Ag2K2GeSe4 (space group Fddd, #70) by r2SCAN+rVV10 -> unit cell volume 1960 Å³, number of atoms in the cell 72
PdPtTi2Si4 (space group Pm, #6) by PET-MAD-S 1.6 (machine-learned potential) -> unit cell volume (Z = 1) 119.1 Å³
ordered PbSnS0.5Te1.5 (space group P4mm, #99) by GGA-PBEsol -> unit cell volume (8 atoms) 246.9 Å³
Mn2Gd2Cl (space group R-3m, #166) by GGA-PBE -> unit cell volume (hexagonal axes) 721.2 Å³, number of formula units Z 6, volume per atom 24.04 Å³
Y4PtO16P3 (space group P1, #1) by r²SCAN -> unit cell volume 283.2 Å³, number of formula units Z 1
GeSi3O8 (space group P3) by GGA-PBE -> unit cell volume 199.9 Å³, number of atoms in the cell 12
Sn3WS7Te (space group Pm, #6) by rev-vdW-DF2 -> unit cell volume 282.0 Å³, number of formula units Z 1, volume per atom 23.50 Å³
GaAl4P3Se3 (space group Pmm2, #25) by HSE -> unit cell volume 247.6 Å³, number of atoms in the cell 11